DFT results

* Rh₄ZnGe₂ [#123]: DFT-r2SCAN interband ε2 (3 eV) 11, interband ε2 (5 eV) 6.1
* cubic copper(I) iodide (110)/rhombohedral lanthanum aluminate (11-20): r²SCAN+rVV10 with HSE06 band edges valence offset (film less substrate) 2.70 eV, conduction offset (film less substrate) 0.00824 eV
* SrAu₆Si [#166]: DFT-r2SCAN mean interband ε2 from 800 to 2500 nm 28
* double perovskite Sr₂InSbO₆, holes: r²SCAN + SOC Seebeck coefficient at 600 K (doping 1e+18 per cm³) 770 μV/K, Seebeck coefficient at 600 K (doping 1e+19 per cm³) 571 μV/K, Seebeck coefficient at 600 K (doping 1e+20 per cm³) 374 μV/K, Seebeck coefficient at 600 K (doping 1e+21 per cm³) 183 μV/K
* Cs₂CuBr₄ [#62]: r²SCAN+rVV10 bulk over shear modulus 2.90, longitudinal sound speed 2.26 km/s, transverse sound speed 1.10 km/s, mean sound speed 1.23 km/s, Debye temperature 111 K, minimum lattice thermal conductivity 0.23 W/(m K)
* P21/c MoO2(010) on Fm-3m ZrO2(111): r²SCAN+rVV10 (remark: this method failed a lab check: work of separation) work of separation 0.99 J/m²
* Sr₆SeTe₅ [#12]: PET-OMAD-S (machine-learned potential) shear modulus (Hill average) 21.38 GPa, Young's modulus (Hill average) 53.18 GPa, Poisson's ratio (Hill average) 0.244, longitudinal speed of sound in a polycrystal 3.579 km/s, transverse speed of sound in a polycrystal 2.083 km/s, elastic Debye temperature 210.5 K
* Ti4ZnN2 [P63/mmc]: DFT-r2SCAN volume 13 Å³ per atom
* ZnInAlS4 [I-4]: DFT-r2SCAN highest polar longitudinal frequency 475 cm-1
* NaCaBi [#216]: DFT-r2SCAN density 4.31 g/cm³, energy above competing phases 12 meV/atom, cohesive energy 2.64 eV/atom
* La₂NiTiO₆ [#14]: r²SCAN+U with the gap of HSE06, with independent particles film's extinction coefficient k at 365 nm 0.00, film's refractive index n at 365 nm 2.37
* RbScPo₂ [#166]: r²SCAN+rVV10 volume 36 Å³ per atom
* BaLaAuSeS₂ [#63], Zr_La: r²SCAN+rVV10 with HSE06 band edges (remark: further charges may be stable) emission width at 300 K (hole capture at charge 0) 0.35 eV
* Tm₂H₄Se [#166]: DFT-r2SCAN (remark: 4f levels left out) energy above hull 0.0 meV/atom, density 8.46 g/cm³
* C₄H₄S₂ [#4]: DFT (LDA) mean electron effective mass 2.89 electron masses
* O3-KCrS₂: DFT-r2SCAN other spins edge below the valence band top 0.17 eV, other spins edge above the conduction band bottom 0.28 eV